DFT results

| compound | symmetry | functional | remark | result |
|---|---|---|---|---|
| BeZn$_3$Te$_4$ | I$\bar{4}$2m | GGA-PBEsol | - | volume of the unit cell (16 atoms) 421.6 Å³ |
| InAuSb$_2$ | Pmm2 | GGA-PBEsol | - | volume of the unit cell 97.50 Å³; number of atoms in the cell 4 |
| kesterite CZGS | I-4 | rVV10 | - | volume of the unit cell 310.6 Å³; number of formula units Z 2 |
| In$_2$Ga$_3$As$_5$ | R3m | GGA-PBEsol | - | volume of the unit cell (hexagonal axes) 746.7 Å³; number of atoms in the cell 30 |
| TlGaSTe | P3m1 | r2SCAN+D3(BJ) | - | volume of the unit cell 231.0 Å³; number of atoms in the cell 8 |
| BaOsGeO6 | P-31m | r²SCAN | - | volume of the unit cell 267.8 Å³; number of formula units Z 2 |
| LaNiAgSi$_2$ | P4/nmm | r²SCAN | - | volume of the unit cell (Z = 2) 177.6 Å³ |
| TaCoNiPt | F$\bar{4}$3m | PET-OMat-S (machine-learned potential) | - | volume of the unit cell (Z = 4) 216.5 Å³ |
| RhCo$_2$Sn | P4/mmm | r²SCAN | - | volume of the unit cell 56.64 Å³; number of formula units Z 1 |
| rock-salt LiCl | - | GGA-PBE | - | volume of the unit cell 135.9 Å³; number of formula units Z 4 |
| Hg$_4$ICl$_7$ | Pm | PET-OMat-S (machine-learned potential) | doubtful: it relaxed to a cell whose proportions differ from the given one's by over 8% | volume of the unit cell 432.9 Å³; number of atoms in the cell 12 |
| SnSiGe2 | R3m | GGA-PBE | - | volume of the unit cell (hexagonal axes) 316.0 Å³; number of formula units Z 3 |
| Cs$_2$TlAcI$_6$ | Fm$\bar{3}$m | HSEsol | - | volume of the unit cell (Z = 4) 2212 Å³ |
| Hf$_3$MoRu$_2$ | P4/mmm | HSE | - | volume of the unit cell (Z = 1) 103.5 Å³ |
| ZrOTe | P4/nmm | r2SCAN+rVV10 | - | volume of the unit cell 119.9 Å³; number of formula units Z 2 |
| CrPtO$_2$ | C2/m | GGA-PBEsol | - | volume of the unit cell 85.85 Å³; number of atoms in the cell 8 |